Computed values

| crystal | symmetry | theory | result |
|---|---|---|---|
| La2GeS5 | Pbam | r²SCAN | EFG Vzz (La) 5.73 ×10²¹ V/m²; electric field gradient asymmetry η at the lanthanum nucleus 0.31; La NQCC (absolute value) 28.6 MHz; highest pure quadrupole resonance frequency of lanthanum 6.06 MHz; EFG Vzz (Ge) -3.96 ×10²¹ V/m²; electric field gradient asymmetry η at the germanium nucleus 0.40 |
| rhombohedral Cr2InKO8 | R-3 | r²SCAN | EFG Vzz (K) 0.26 ×10²¹ V/m²; electric field gradient asymmetry η at the potassium nucleus 0.00; K NQCC (absolute value) 0.373 MHz; highest pure quadrupole resonance frequency of potassium 0.186 MHz; EFG Vzz (In) -0.76 ×10²¹ V/m²; electric field gradient asymmetry η at the indium nucleus 0.00 |
| triclinic NbCuO3 | P-1 | r²SCAN | EFG Vzz (Cu) 7.04 ×10²¹ V/m²; electric field gradient asymmetry η at the copper nucleus 0.59; Cu NQCC (absolute value) 37.4 MHz; highest pure quadrupole resonance frequency of copper 19.8 MHz; EFG Vzz (Nb) 7.72 ×10²¹ V/m²; electric field gradient asymmetry η at the niobium nucleus 0.49 |
| tetragonal AgPt3Pd2 | P4/mmm | r²SCAN | EFG Vzz (Pd) 1.58 ×10²¹ V/m²; electric field gradient asymmetry η at the palladium nucleus 0.00; Pd NQCC (absolute value) 25.2 MHz; highest pure quadrupole resonance frequency of palladium 7.57 MHz; EFG Vzz (Ag) -2.86 ×10²¹ V/m²; electric field gradient asymmetry η at the silver nucleus 0.00 |
| Ba2CaSbO6 | R-3 | r²SCAN | EFG Vzz (O) 3.75 ×10²¹ V/m²; electric field gradient asymmetry η at the oxygen nucleus 0.01; O NQCC (absolute value) 2.32 MHz; highest pure quadrupole resonance frequency of oxygen 0.696 MHz |
| tetragonal Mg30CuSrO32 | P4/mmm | r²SCAN+U | EFG Vzz (Sr) 0.53 ×10²¹ V/m²; electric field gradient asymmetry η at the strontium nucleus 0.00; Sr NQCC (absolute value) 3.88 MHz; highest pure quadrupole resonance frequency of strontium 0.646 MHz; EFG Vzz (Cu) -24.5 ×10²¹ V/m²; electric field gradient asymmetry η at the copper nucleus 0.00 |
| tetragonal WYBa2O6 | P42/m | r²SCAN+U | EFG Vzz (Y) 5.41 ×10²¹ V/m²; electric field gradient asymmetry η at the yttrium nucleus 0.50 |
| monoclinic SnAg3Se2S2 | C2 | r²SCAN+rVV10 | EFG Vzz (Sn) -0.29 ×10²¹ V/m²; electric field gradient asymmetry η at the tin nucleus 0.32; EFG Vzz (Se) 24.1 ×10²¹ V/m²; electric field gradient asymmetry η at the selenium nucleus 0.12; EFG Vzz (S) 10.3 ×10²¹ V/m²; electric field gradient asymmetry η at the sulfur nucleus 0.04 |